Computed values

Formula  Space group  Functional  Average S-site bond length (3 nearest neighbors) [Å]
SbSCl  C2/m  r²SCAN+D3(BJ)  2.589